First-principles data

According to r²SCAN, CuAlTe2 (I-42d) has a unit-cell volume of 438.4 Å³ and a number of formula units Z of 4.

According to r²SCAN, Fr3BiF8 (P63mc) has a unit cell volume (24 atoms) of 529.2 Å³.